We ran DFT (r2SCAN) on AuPd₂Sn [I-4m2, #119] (in the AuAg₂Sn lattice) and found that its nearest-neighbor distance averaged over all atoms is 2.951 Å and its Pd-site bond length averaged over the 12 nearest neighbours is 2.997 Å.
When LaAlO₃ [Pm-3m, #221] (in the LaTiO₃ lattice) is calculated with DFT (PBEsol), the nearest-neighbor distance averaged over all atoms is 2.115 Å and the Al-site bond length averaged over the 6 nearest neighbours is 1.953 Å.
When ZrCdNAs [R-3m, #166] (in the ThCdNAs lattice) is calculated with DFT (PBEsol), the nearest-neighbor distance averaged over all atoms is 2.323 Å and the Zr-site bond length averaged over the 4 nearest neighbours is 2.315 Å.
When a MgHfSn₂(11-20) slab [R-3m, #166] (8.3 Å thick film) is calculated with DFT (r2SCAN), the nearest-neighbor distance averaged over all atoms is 2.966 Å, the vertical distance between the film's topmost and bottommost nuclei is 6.807 Å and the closest atom–atom distance is 2.879 Å.
When the (101) surface of W4Ir5Zn [P4/mmm] (11.0 Å film) is calculated with DFT (r2SCAN), the nearest-neighbor distance averaged over all atoms is 2.640 Å, the vertical distance between the film's topmost and bottommost nuclei is 10.28 Å and the closest atom–atom distance is 2.574 Å.
We ran DFT (r2SCAN) on a PdPtAs₄(001) slab [P2₁/c, #14] (9.0 Å thick film) and found that its nearest-neighbor distance averaged over all atoms is 2.441 Å, its vertical distance between the film's topmost and bottommost nuclei is 7.301 Å and its closest atom–atom distance is 2.430 Å.
When a RbMgIrCl₆(11-20) slab [P312, #149] (9.4 Å thick film) is calculated with hybrid DFT (HSE06), the nearest-neighbor distance averaged over all atoms is 2.416 Å, the vertical distance between the film's topmost and bottommost nuclei is 9.143 Å and the closest atom–atom distance is 2.237 Å.
When Sr₃Mg₂Ag₂Bi₄ [P-3m1, #164] (+2.4% (0001) biaxial strain, out-of-plane dimension fixed) is calculated with DFT (r2SCAN), the nearest-neighbor distance averaged over all atoms is 3.092 Å, the shortest Bi nearest-neighbour distance is 2.879 Å and the maximum distance from Bi to its first-shell neighbors is 3.026 Å.
When fergusonite LuNbO4 [C2/c] (+4.5% biaxial strain in the (001) plane, other dimensions held) is calculated with DFT (PBEsol), the nearest-neighbor distance averaged over all atoms is 1.950 Å, the shortest Lu nearest-neighbour distance is 2.323 Å and the maximum distance from Lu to its first-shell neighbors is 2.437 Å.
When CsKH₂Cl₄ [I422, #97] (in the CsKH₂Br₄ lattice) is calculated with hybrid DFT (HSE06), the nearest-neighbor distance averaged over all atoms is 2.095 Å and the first-shell ⟨d⟩ at the Cl site is 1.559 Å.
We ran DFT (r2SCAN) on a SrCuTaS₄(100) slab [P2₁/m, #11] (11.1 Å thick film) and found that its nearest-neighbor distance averaged over all atoms is 2.323 Å, its vertical distance between the film's topmost and bottommost nuclei is 10.88 Å and its closest atom–atom distance is 2.118 Å.
We ran DFT (PBEsol) on Zn3PrBi2 [P-3m1] (+3.6% biaxial strain in the (0001) plane, other dimensions held) and found that its nearest-neighbor distance averaged over all atoms is 3.031 Å, its shortest Zn nearest-neighbour distance is 2.939 Å and its maximum distance from Zn to its first-shell neighbors is 3.490 Å.